Within HSE, arsenic substituting for germanium (As_{Ge}) in triclinic ordered GeSe0.25S0.75 (P-1) (Wyckoff site 2i, x = 0.11, y = 0.25, z = 0.12) is found to have a transition level above valence band (+1/-1) of 0.99 eV and a transition level below conduction band (+1/-1) of 0.65 eV.
Electrons trapped by the film itself in hydrogenated amorphous silicon, with 10% H (mean over sites) was studied in r²SCAN (remark: the same calculation in HSE06 failed its lab check in oxides; a learned potential made the glass), where its transition level above valence band (0/-1) equals 0.91 eV.
Within HSE, a complex of a vacant nitrogen site and a hydrogen interstitial (Va_{N}–H_{i}) in wurtzite aluminum nitride (remark: at or just beyond a band edge in HSE06) is found to have a transition level above valence band (-2/-3) of 5.89 eV and a transition level below conduction band (-2/-3) of -0.29 eV.
Within HSE, lithium substituting for zinc (Li_{Zn}) in monoclinic ZnMo2O7 (P2_1) (remark: further charges may be stable) is found to have a transition level above valence band (+1/-1) of 1.26 eV and a transition level below conduction band (+1/-1) of 3.60 eV.
Within r2SCAN with HSE06 band edges, carbon substituting for oxygen (C_{O}) in matlockite-type neodymium oxychloride (remark: further charges may be stable; 4f levels left out) is found to have a transition level above valence band (+4/+3) of 2.11 eV, a transition level below conduction band (+4/+3) of 3.96 eV, a transition level above valence band (+3/+2) of 2.32 eV, a transition level below conduction band (+3/+2) of 3.75 eV, a transition level above valence band (+2/+1) of 2.90 eV and a transition level below conduction band (+2/+1) of 3.16 eV.
Within HSE, fluorine substituting for sulfur (F_{S}) in tetragonal ZrP2S6 (P4_2/m) (4j, frac. coords. 0.18 0.84 0) is found to have a transition level above valence band (+1/-1) of 1.58 eV and a transition level below conduction band (+1/-1) of 0.93 eV.
Within r²SCAN, N on O's site next to interstitial Li in monoclinic HfO2 (P21/c) (remark: N_O–Li_i(+6) may not be converged; N_O–Li_i(+5) may not be converged) is found to have a transition level above valence band (+6/+5) of -0.11 eV.
Cr on Al's site in Ba2Al2O5 (Imma) (site 4e at 0 0.25 0.07) was studied in r2SCAN with HSE06 band edges (remark: The perfect crystal gains by a distortion that a defect or a carrier set off in another calculation, so it is probably unstable at 0 K, and these numbers are for the undistorted form), where its transition level above valence band (0/-1) equals 2.99 eV, its transition level below conduction band (0/-1) equals 1.17 eV, its transition level above valence band (-1/-2) equals 3.42 eV and its transition level below conduction band (-1/-2) equals 0.74 eV.
Within HSE, aluminum substituting for silicon (Al_{Si}) in H-type lanthanum disilicate (P-1) (Wyckoff site 2i, x = 0.16, y = 0.19, z = 0.41) is found to have a transition level above valence band (+1/-1) of 1.01 eV and a transition level below conduction band (+1/-1) of 5.87 eV.
Within HSE, a complex of sulfur substituting for carbon and vanadium substituting for silicon in 4H-silicon carbide is found to have a transition level above valence band (+3/+2) of 0.21 eV, a transition level below conduction band (+3/+2) of 2.93 eV, a transition level above valence band (+2/+1) of 0.95 eV, a transition level below conduction band (+2/+1) of 2.19 eV, a transition level above valence band (+1/0) of 2.80 eV and a transition level below conduction band (+1/0) of 0.34 eV.
Ta vacancy in GeTa2O6 (Cc) (site 4a at 0.16 0.25 0.37) was studied in HSE, where its transition level above valence band (-3/-5) equals 2.34 eV and its transition level below conduction band (-3/-5) equals 0.96 eV.
Zn vacancy in Y2ZnO4 (C2/m) was studied in HSE, where its transition level above valence band (+2/+1) equals 0.72 eV and its transition level below conduction band (+2/+1) equals 3.91 eV.
Within r2SCAN+rVV10 with HSE06 band edges, Mg on Ac's site in Ac3Si2S8I (C2/c) (site 8f at 0.2 0.38 0.68) is found to have a transition level above valence band (+1/0) of 0.93 eV, a transition level below conduction band (+1/0) of 3.07 eV, a transition level above valence band (0/-1) of 1.08 eV and a transition level below conduction band (0/-1) of 2.93 eV.
Within HSE, antisite aluminum on the zinc sublattice (Al_{Zn}) in orthorhombic Zn2AlO2N (Cmc2_1) is found to have a transition level above valence band (+1/0) of 3.26 eV and a transition level below conduction band (+1/0) of 0.05 eV.
A complex of gallium substituting for titanium and gallium substituting for titanium (Ga_{Ti}–Ga_{Ti}) in rutile titanium dioxide was studied in r²SCAN (remark: sensitive to the host's soft mode; Ga_Ti–Ga_Ti can rearrange into a lower defect), where its transition level above valence band (0/-2) equals -0.44 eV.
Al on Ge's site in Sn3GeO8 (Immm) was studied in r2SCAN with HSE06 band edges (remark: further charges may be stable), where its transition level above valence band (0/-1) equals 0.86 eV and its transition level below conduction band (0/-1) equals 2.02 eV.